Compound & Space group & Method & Heat capacity at constant pressure at 300 K by r2SCAN [J/(mol K)] \\
\hline
ordered In$_{0.2}$Al$_{0.8}$N & P2$_{1}$, no. 4 & r²SCAN+rVV10, quasi-harmonic to first order, at constant pressure, with the electrons' part, if any & 32.0 \\